Computed values

crystal & space group & system & functional & remark & result & measured \\
\hline
Cd2SeTe & Cm & +2% biaxial strain in the (001) plane, other dimensions held & GGA-PBEsol & doubtful: the gap is so narrow that the bands may be inverted & mh* (harmonic average over directions) 0.113 m₀ & - \\
Ga₂Ir & Cmcm & - & GGA-PBE & - & ρ_calc 11.64 g/cm^3; decomposition energy ΔEd (compound minus competing phases) -4 meV/atom; E_coh per atom 4.63 eV per atom; DOS at EF 0.20 per eV per atom & - \\
Co₃Si₇ & Im3̄m & spin-restricted & r²SCAN & - & V/N 12.4 Å3/atom & - \\
ZnTe grown at 1000 °C (anion share 1) with Li at a doping level of 10^20.7 cm⁻³ & - & - & HSE (33% exact exchange) defect energies in mass action & - & log10 of the p-type carrier density in 1/cm³ 19.77; log10 of the compensating charge density in cm⁻³ 19.76; decimal logarithm of the solubility in atoms per cubic centimetre 20.47; thermodynamic supersaturation 0.0362 eV & - \\
Fe₂GeSe₄ & Pmn2₁ & - & r²SCAN & - & ρ_calc 4.86 g/cm^3; decomposition energy ΔEd (compound minus competing phases) 47 meV/atom; E_coh per atom 3.66 eV per atom & Fe2GeSe4 (orthorhombic, Pnma): density 5.42 g/cm³ (X-ray density) \\
(110)-oriented zinc-blende GaP surface & F4̄3m & film 9.7 angstroms in thickness & PBE0@PBE & - & calculated minimum direct band gap 3.082 eV & bulk GaP (F-43m): smallest direct gap 2.9 eV (0 K) \\
Cu₃TiZr₂ & R3̄m & - & r²SCAN & - & V/N 16.0 Å3/atom & - \\
OsC3O3I3 & P-1 & - & r2SCAN+D3 & - & V/N 24.6 Å3/atom & - \\
β-GaSe & - & isolated sheet, 1 layer thick & PBE+D3(BJ) & - & cleaving energy 0.30 J m⁻² & - \\
In₄LaPd & Cmcm & - & r²SCAN & - & net magnetization 0.00 μB per atom & - \\
AcF₆Li₂Rb & R32 & spin-restricted & r²SCAN & - & ρ_calc 5.98 g/cm^3; E_coh per atom 4.90 eV per atom & - \\
NiO₆OsSr & P312 & - & r2SCAN+U & the magnetic order is undecided & net magnetization 0.22 μB per atom & - \\